Compound	Symmetry	System	Functional	Sommerfeld coefficient γ [mJ/(mol K²)]
CoV2S6	C2/m	on the lattice of MnV2S6	PBEsol+DMFT	27.972
Ni2PtTe6	R-3	-	PBEsol+DMFT	11.889